Simulation summary

Q: What does r2SCAN meta-GGA give for rhombohedral ScNbNi2Pb2 [R3m, #160]?
A: The cell volume (hexagonal axes) is 343.1 Å³ and the number of atoms in the cell is 18.

Q: What does r2SCAN meta-GGA give for hexagonal Ti4InAs3 [P63/mmc, #194]?
A: The cell volume is 293.6 Å³ and the number of atoms in the cell is 16.

Q: What does r2SCAN+rVV10 give for tetragonal CsYTe4 [P4/nbm, #125]?
A: The cell volume (Z = 2) is 443.6 Å³.

Q: What does DFT (PBE) give for In4GaBi5 [R3m]?
A: The cell volume (hexagonal axes) is 1167 Å³ and the number of formula units Z is 3.

Q: What does r2SCAN meta-GGA give for orthorhombic NbCuGaAl [Pmmm, #47]?
A: The cell volume is 58.68 Å³, the number of atoms in the cell is 4 and the volume per atom is 14.67 Å³.

Q: What does r2SCAN meta-GGA give for tetragonal PdPb2 [I4/mcm, #140]?
A: The cell volume (12 atoms) is 283.6 Å³ and the volume per atom is 23.63 Å³.

Q: What does DFT (PBE) give for tetragonal Cu3AuCl4 [I4/mmm, #139]?
A: The cell volume (16 atoms) is 298.5 Å³.

Task: estimate the SevenNet-0 (machine-learned potential) result for trigonal CsSiO6I [P312, #149].
Answer: cell volume (Z = 1) 147.9 Å³

Task: estimate the DFT (PBEsol) result for orthorhombic Ca4MgTe5 [Immm, #71].
Answer: cell volume 602.1 Å³ and number of atoms in the cell 20

Q: What does SevenNet-l3i5 (machine-learned potential) give for monoclinic KLiH2O2 [Pm, #6]?
A: The cell volume is 80.04 Å³ and the number of formula units Z is 1.

Q: What does DFT (PBEsol) give for tetragonal PtCu2Al3 [P4/mmm, #123]?
A: The cell volume is 80.66 Å³ and the number of formula units Z is 1.

Task: estimate the r2SCAN+rVV10 result for monoclinic C11H13BrO3 [C2, #5].
Answer: cell volume (Z = 4) 1090 Å³ and volume per atom 9.730 Å³

Q: What does DFT (PBE) give for tetragonal Ca3BiVO7 [I4mm, #107]?
A: The cell volume is 345.7 Å³ and the number of formula units Z is 2.

Q: What does MS-B86bl give for zinc-blende GaP [F-43m]?
A: The cell volume (8 atoms) is 164.1 Å³.

Q: What does PET-MAD-S 1.6 (machine-learned potential) give for alpha-tungstic oxide [P4/nmm, #129]?
A: The cell volume (Z = 2) is 111.1 Å³.

Q: What does DFT (PBEsol) give for triclinic Ba2Cu2O3 [P-1, #2]?
A: The cell volume is 143.4 Å³ and the number of formula units Z is 1.